Calculated properties

Q: What does PET-OMAD-S (machine-learned potential) give for Mo₂OsTe₄ (P-1)?
A: The unit cell volume is 343.9 Å³, the number of atoms in the cell is 14 and the volume per atom is 24.56 Å³.